At the r²SCAN level, the (100) facet of Cu2Ru3O8 [C2/m, monoclinic] (terminated by Cu over 3 O) shows an outer atoms move out from slab middle (Cu) of -0.61 Å.

At the r²SCAN level, the (010) surface of beta-Zn2P2O7 [C2/m] (ending in Zn over 2 O) shows an outer atoms move out from slab middle (Zn) of -0.31 Å.